{"compound": "YLaSiSe", "space_group": "R3m", "method": "PET-MAD-S 1.6 (machine-learned potential)", "Voigt–Reuss–Hill shear modulus [GPa]": 31.09, "aggregate Young's modulus Y (VRH) [GPa]": 79.25, "elastic stiffness coefficient c11 [GPa]": 92.16, "elastic stiffness coefficient c12 [GPa]": 31.44, "elastic stiffness coefficient c13 [GPa]": 46.27, "elastic stiffness coefficient c33 [GPa]": 98.14}
{"compound": "H8Ni3P2O12", "space_group": "P21/c", "method": "PBEsol", "Voigt–Reuss–Hill shear modulus [GPa]": 45.96, "aggregate Young's modulus Y (VRH) [GPa]": 118.4, "maximum local spin moment [μ_B]": 1.619, "Poisson's ratio from the Hill-averaged bulk and shear moduli": 0.288, "polycrystalline longitudinal sound velocity [km s⁻¹]": 6.554, "isotropic aggregate VS [km s⁻¹]": 3.576}
{"compound": "NbLaSr2O6", "space_group": "C2/m", "system": "lattice parameters set to Ba2LaNbO6 values", "method": "SevenNet-l3i5+D3(BJ) (machine-learned potential)", "Voigt–Reuss–Hill shear modulus [GPa]": 30.93, "aggregate Young's modulus Y (VRH) [GPa]": 83.52, "Poisson's ratio from the Hill-averaged bulk and shear moduli": 0.350, "polycrystalline longitudinal sound velocity [km s⁻¹]": 5.126, "isotropic aggregate VS [km s⁻¹]": 2.461, "Debye temperature from elastic constants [K]": 324.5}
{"compound": "ordered Nb0.5Ta0.5W2", "space_group": "Cmmm", "method": "PET-OMAD-S (machine-learned potential)", "Voigt–Reuss–Hill shear modulus [GPa]": 91.93, "aggregate Young's modulus Y (VRH) [GPa]": 245.2, "Poisson's ratio from the Hill-averaged bulk and shear moduli": 0.334, "polycrystalline longitudinal sound velocity [km s⁻¹]": 4.635, "isotropic aggregate VS [km s⁻¹]": 2.316, "Debye temperature from elastic constants [K]": 305.1}